First-principles data

Calculations on TiRu7O16 (Immm) with r²SCAN yield a phonon band center of 392 cm⁻¹, a Debye temp. (from avg. phonon frequency) of 752 K, a ZPE of 72.9 meV per atom and a constant-volume specific heat (Cv, 298 K) of 0.435 J g⁻¹ K⁻¹.
Calculations on NiPt2Se6 (C2/m) with r²SCAN+rVV10 yield a mean vibrational wavenumber of the Ni sublattice of 239 cm⁻¹, a mean vibrational wavenumber of the Pt sublattice of 146 cm⁻¹ and a mean vibrational wavenumber of the Se sublattice of 168 cm⁻¹.
Calculations on NdGa2Al2 (I4/mmm) with r²SCAN yield a mean vibrational wavenumber of the Nd sublattice of 91 cm⁻¹, a mean vibrational wavenumber of the Ga sublattice of 153 cm⁻¹ and a mean vibrational wavenumber of the Al sublattice of 232 cm⁻¹.
With r²SCAN+U, we obtain for AgCr(PO4)2 (P-1) a mean vibrational wavenumber of the Ag sublattice of 119 cm⁻¹, a mean vibrational wavenumber of the Cr sublattice of 336 cm⁻¹, a mean vibrational wavenumber of the P sublattice of 597 cm⁻¹ and a mean vibrational wavenumber of the O sublattice of 504 cm⁻¹.
With r²SCAN, we obtain for Cd3ZnO4 (Pmn2_1) a phonon band center of 270 cm⁻¹, a Debye temp. (from avg. phonon frequency) of 517 K, a largest gap in the phonon spectrum of 115 cm⁻¹, a ZPE of 50.2 meV per atom and a constant-volume specific heat (Cv, 298 K) of 0.359 J g⁻¹ K⁻¹.
Calculations on SrAl2Ge2 (P-3m1) with r²SCAN yield a phonon band center of 188 cm⁻¹, a Debye temp. (from avg. phonon frequency) of 361 K, a largest gap in the phonon spectrum of 44 cm⁻¹, a ZPE of 35.0 meV per atom and a constant-volume specific heat (Cv, 298 K) of 0.402 J g⁻¹ K⁻¹.
Calculations on Ba3Ge2N2 (P2_1/m) with r²SCAN+rVV10 yield a mean vibrational wavenumber of the Ba sublattice of 93 cm⁻¹, a mean vibrational wavenumber of the Ge sublattice of 156 cm⁻¹ and a mean vibrational wavenumber of the N sublattice of 358 cm⁻¹.
Calculations on Gd2O2Se (P-3m1) with r²SCAN yield a mean vibrational wavenumber of the Gd sublattice of 135 cm⁻¹, a mean vibrational wavenumber of the O sublattice of 387 cm⁻¹ and a mean vibrational wavenumber of the Se sublattice of 149 cm⁻¹.
Calculations on Ba3Zr2MoO9 (C2/m) with r²SCAN+U yield a mean vibrational wavenumber of the Ba sublattice of 100 cm⁻¹, a mean vibrational wavenumber of the Zr sublattice of 234 cm⁻¹, a mean vibrational wavenumber of the Mo sublattice of 247 cm⁻¹ and a mean vibrational wavenumber of the O sublattice of 371 cm⁻¹.
With r²SCAN, we obtain for Sr2TiO4 (P21/c) a mean vibrational wavenumber of the Sr sublattice of 135 cm⁻¹, a mean vibrational wavenumber of the Ti sublattice of 392 cm⁻¹ and a mean vibrational wavenumber of the O sublattice of 380 cm⁻¹.
With r²SCAN+rVV10, we obtain for AgCdAlTe3 (Cm) a mean vibrational wavenumber of the Ag sublattice of 80 cm⁻¹, a mean vibrational wavenumber of the Cd sublattice of 95 cm⁻¹, a mean vibrational wavenumber of the Al sublattice of 272 cm⁻¹ and a mean vibrational wavenumber of the Te sublattice of 108 cm⁻¹.
With r²SCAN, we obtain for Mn2WSe4 (P1) a phonon band center of 161 cm⁻¹, a Debye temp. (from avg. phonon frequency) of 308 K, a largest gap in the phonon spectrum of 13 cm⁻¹, a ZPE of 29.9 meV per atom and a constant-volume specific heat (Cv, 298 K) of 0.270 J g⁻¹ K⁻¹.
Calculations on Ni8GeSi7 (P-1) with r²SCAN yield a mean vibrational wavenumber of the Ni sublattice of 210 cm⁻¹, a mean vibrational wavenumber of the Ge sublattice of 192 cm⁻¹ and a mean vibrational wavenumber of the Si sublattice of 309 cm⁻¹.
With r²SCAN, we obtain for ScSi4B18C (C2/m) a mean vibrational wavenumber of the Sc sublattice of 140 cm⁻¹, a mean vibrational wavenumber of the Si sublattice of 385 cm⁻¹, a mean vibrational wavenumber of the B sublattice of 708 cm⁻¹ and a mean vibrational wavenumber of the C sublattice of 734 cm⁻¹.
Calculations on hafnium titanate (HfTiO4) (P-1) with r²SCAN yield a mean vibrational wavenumber of the Hf sublattice of 153 cm⁻¹, a mean vibrational wavenumber of the Ti sublattice of 327 cm⁻¹ and a mean vibrational wavenumber of the O sublattice of 458 cm⁻¹.
Calculations on RbErO2 (R-3m) with r²SCAN yield a mean vibrational wavenumber of the Rb sublattice of 102 cm⁻¹, a mean vibrational wavenumber of the Er sublattice of 139 cm⁻¹ and a mean vibrational wavenumber of the O sublattice of 366 cm⁻¹.
Calculations on Cu2HgGeTe2S2 (Fmm2) with r²SCAN yield a phonon band center of 146 cm⁻¹, a Debye temp. (from avg. phonon frequency) of 280 K, a largest gap in the phonon spectrum of 40 cm⁻¹, a ZPE of 27.2 meV per atom and a constant-volume specific heat (Cv, 298 K) of 0.263 J g⁻¹ K⁻¹.